First-principles data

Crystal  Symmetry  System  Functional  Filled surface states above valence top [eV]  Empty surface states below conduction bottom [eV]  Tensile surface stress averaged over directions [N/m]
Ga2Si2O7  P21/c  (010) surface, ending in 2 O over Ga  DFT (r2SCAN)  0.25  0.77  6.6